{"compound": "YbOsB2", "space_group": "Pnma", "system": "189Os Mössbauer spectrum", "method": "r2SCAN", "osmium isomer shift δIS (rel. to Ir-189 source) [mm/s]": -0.21}
{"compound": "OsRb₂Br₆", "space_group": "I4/mmm", "system": "Mössbauer signal from 189Os nuclei", "method": "r2SCAN+rVV10", "osmium isomer shift δIS (rel. to Ir-189 source) [mm/s]": 1.02}